DFT results

Within DFT-r2SCAN, Ca2HgOsO6 [R3] is found to have a VB1–VB2 splitting in the spin channel of the VBM of 0.03 eV.
Within r2SCAN+rVV10, PtSi(101) on top of TiSi(110) is found to have a work of separation per unit area of 2.73 J m⁻², a shortest nearest-neighbour distance across the interface of 2.32 Å and a contact potential difference Φ(PtSi) − Φ(TiSi) of 1.02 eV.